compound & space group & theory & remark & energy relative to the composition-weighted average of KF and KBr in their Fm$\bar{3}$m forms [meV/atom] \\
\hline
K$_{4}$BrF$_{3}$ & Pm$\bar{3}$m & r²SCAN+D3(BJ) & doubtful: it includes the strain energy of another functional's geometry & 192.6 \\